Calculated properties

* orthorhombic CuAuSe₃ (Pnma, #62): DFT (r2SCAN) elastic tensor component C44 6.5 GPa, elastic tensor component C55 14.3 GPa, elastic tensor component C66 27.2 GPa
* cubic Cu₅FeO₈ (F4̄3m, #216): r2SCAN+U shifted to the HSE06 gap static refractive index n(0) 3.87, ε_inf 15.0, refractive index n (λ = 589 nm) 1.92, direct optical absorption onset E_onset at 1 μm⁻¹ 0.93 eV, calculated offset of the absorption onset above the band gap 0.26 eV, direct optical absorption onset E_onset at 10 μm⁻¹ 1.07 eV
* orthorhombic CdSiAsP (I2₁2₁2₁, #24), As vacancy (VAs): r2SCAN with HSE06 band edges (remark: further charges may be stable) zero-phonon line energy E_ZPL for capture of an electron by the defect with charge 0 0.99 eV, Franck-Condon shift dFC for capture of an electron by a center of charge 0 0.16 eV, average vibrational quantum for electron capture by a centre of charge 0 39 meV, classical barrier for nonradiative electron capture in the 0 charge state 1.05 eV, emission maximum assuming radiative electron capture by a center of charge 0 0.82 eV, full width at half maximum of the emission band at 300 K for electron capture at charge 0 0.23 eV
* rhombohedral Mn₄Co₃ (R3̄, #148): DFT (r2SCAN) Co atomic magnetic moment μ(Co) 1.38 μ_B